compound & space group & system & theory & remark & result \\
\hline
LaCuSe$_{2}$ & P2$_{1}$/c & - & r2SCAN+rVV10 shifted to the HSE06 gap & - & calculated offset of the absorption onset above the band gap 0.04 eV; direct absorption onset at α = 10 μm⁻¹ 2.25 eV; α$_{direct}$ at λ = 589 nm 7.1 per μm; theoretical maximum power conversion efficiency of a 0.5 μm thick solar cell from direct absorption 18.2 % \\
Y$_{5}$ScCu$_{6}$ & Immm & - & r2SCAN & - & scandium electric field gradient (V$_{zz}$) 0.57 ×10²¹ V/m²; η of the EFG at Sc 0.29; magnitude of e²qQ/h at the Sc site 3.01 MHz; highest pure quadrupole resonance frequency of scandium 0.639 MHz \\
PbCu2HgTeS3 & Cm & - & r2SCAN & - & mass per unit volume 6.49 g/cm3; signed distance to the hull of all other phases (positive above) 126 meV atom⁻¹; E$_{coh}$ per atom 3.01 eV/atom; DOS at the Fermi level 0.26 per eV per atom \\
bilayer with MgI$_{2}$ on top of GaGeTe & - & - & HSE06 with r2SCAN's spin-orbit shift & - & calculated band gap of the bottom layer 1.58 eV; calculated band gap of the top layer 4.25 eV \\
YNi2Ge & P63/mmc & - & r2SCAN & - & calculated band gap 0.00 eV \\
CaInGa$_{3}$ & Pmn2$_{1}$ & - & r2SCAN & - & per-atom electron population of the occupied Ga(4p) states 2.2; centroid of the occupied Ga 4p PDOS (E$_{F}$ = 0) -3.13 eV \\
W$_{4}$B$_{3}$C$_{3}$ & Amm2 & superlattice period 1 + 1 & r2SCAN & - & average nearest-neighbor distance ⟨d$_{NN}$⟩ 1.956 Å; unit-cell parameter a 2.899 Å; b-axis lattice constant 2.994 Å; average distance from B to its 2 nearest neighbors 1.807 Å \\
Ge$_{15}$Te$_{85}$ glass & - & - & r2SCAN+rVV10 & a learned potential made the glass; its conductivities tend to be high & Cahill-Pohl lower limit to the thermal conductivity at 300 K 0.23 W/mK; high-T Cahill-Watson-Pohl minimum thermal conductivity 0.23 W/mK; longitudinal sound velocity 2.14 km s⁻¹; shear wave velocity 1.16 km s⁻¹ \\
Li$_{2}$O (111) (antifluorite structure)/Ta (110) interface & - & - & r2SCAN+rVV10 with HSE06 band edges & - & electron Schottky barrier 5.08 eV \\
Pd$_{2}$Pt$_{2}$Sn & C2/m & - & r2SCAN & - & ΔH$_{f}$ -0.34 eV/atom \\
CuZn2GaTe4 & I-42m & +1.6% biaxial strain in the (100) plane & MACE-MPA-0 (machine-learned potential) & - & softest optical mode frequency at q = 0 (negative if unstable) 55.42 1/cm \\
VRuRhGe & I$\bar{4}$m2 & - & r2SCAN & - & ΔH$_{f}$ -0.43 eV/atom \\
Ag$_{9}$In$_{2}$Sn & P4/mmm & - & r2SCAN & - & absorption cross section per unit volume of a small sphere in water from 400 to 700 nm 20 μm²/μm³; absorption cross section per unit volume of a small sphere in water from 700 to 1350 nm 1.5 μm²/μm³ \\
CoSb2-type iridium pernitride & - & holes in the valence band & r2SCAN+SOC & The undoped crystal's own electrons and holes change the coefficient by 10 μV/K or more up to 10¹⁹ per cm³ at 600 K and up to 10²⁰ at 900 K, and the second set's often at heavier doping and lower temperature too. Those values hang on the gap, and on giving electrons and holes the same relaxation time. r2SCAN usually makes a gap too narrow. HSE06 gives these bands a gap of 1.10 eV & Seebeck coefficient S at T = 900 K and doping concentration 1e+18 cm⁻³ 202 uV/K; Seebeck coefficient S at T = 900 K and doping concentration 1e+19 cm⁻³ 246 uV/K; Seebeck coefficient S at T = 900 K and doping concentration 1e+20 cm⁻³ 309 uV/K; Seebeck coefficient S at T = 900 K and doping concentration 1e+21 cm⁻³ 158 uV/K \\
Mg$_{3}$H$_{4}$O (001) & Cmcm & - & r2SCAN+rVV10 & - & E$_{surf}$ 0.67 J/m2 \\
Nb$_{6}$FePt & Pm$\bar{3}$ & - & r2SCAN & - & Néel temperature T$_{N}$ 365 K; mean-field critical temperature 475 K; total magnon bandwidth W$_{mag}$ 100 meV \\
MgAuF$_{5}$ & P$\bar{1}$ & at T = 300 K & r2SCAN & - & median v$_{g}$ of heat-carrying phonons along the κ$_{max}$ direction 2.1 km s⁻¹; median τ of heat-carrying phonons along the κ$_{max}$ direction 6.9 ps \\
Y$_{6}$MoO$_{12}$ & R$\bar{3}$ & conduction-band electrons & HSE06+SOC & The electrons are so heavy that they may hop rather than move in bands, which the calculation assumes & Seebeck coefficient S at T = 900 K and doping concentration 1e+18 cm⁻³ -803 uV/K; Seebeck coefficient S at T = 900 K and doping concentration 1e+19 cm⁻³ -604 uV/K; Seebeck coefficient S at T = 900 K and doping concentration 1e+20 cm⁻³ -406 uV/K; Seebeck coefficient S at T = 900 K and doping concentration 1e+21 cm⁻³ -205 uV/K \\
orthorhombic lithium hexafluoroaluminate & - & - & r2SCAN & - & bulk modulus divided by modulus of rigidity 1.74; P-wave velocity V$_{P}$ 6.43 km s⁻¹; shear-wave speed c$_{s}$ 3.67 km s⁻¹; Debye sound velocity v$_{D}$ 4.08 km s⁻¹; Debye temperature θ$_{D}$ 576 K; minimal lattice thermal conductivity (k$_{min}$) 1.7 W/mK \\
GeSi3O8 & P3221 & V on Ge's site & r2SCAN with HSE06 band edges & - & ε(0/+) − E$_{v}$ 3.38 eV; donor ionization energy (0/+) 3.59 eV; acceptor ionization energy (-/0) 5.11 eV; E$_{c}$ − ε(-/0) 1.86 eV \\
Mg14HfZr & Pm & - & r2SCAN & - & bulk modulus 47 GPa \\
Pt3Ni2In & P4/mmm & - & PET-OMat-S (machine-learned potential) & - & bulk modulus 186 GPa \\
Ba3CdRuO6 & R-3c & - & r2SCAN shifted to the HSE06 gap & - & ordinary-ray index of refraction at a wavelength of 589 nm 2.38; RI at 589 nm (along c) 3.73 \\
K$_{4}$OsO$_{4}$ & I4/m & - & r2SCAN shifted to the HSE06 gap & - & ordinary-ray index of refraction at a wavelength of 589 nm 2.02; RI at 589 nm (along c) 1.82 \\